Calculated properties

* Tl2Hg3S4 (#15): r2SCAN+rVV10 volume of the conventional unit cell 915.8 Å³, number of atoms in the cell 36, volume per atom 25.44 Å³
* Re2AlB2 (#65): r²SCAN volume of the conventional unit cell (Z = 2) 105.7 Å³
* Mg4Bi2N (I4/mmm): PET-OMat-S (machine-learned potential) volume of the conventional unit cell 293.8 Å³, number of formula units Z 2, volume per atom 20.98 Å³
* L12 VCo3: MACE-MPA-0 (machine-learned potential) volume of the conventional unit cell (Z = 1) 43.99 Å³, volume per atom 11.00 Å³